Computed values

| formula | space group | theory | mean polar LO phonon energy [meV] |
|---|---|---|---|
| rock-salt SrSe | Fm-3m | r2SCAN+rVV10 and r2SCAN | 26 |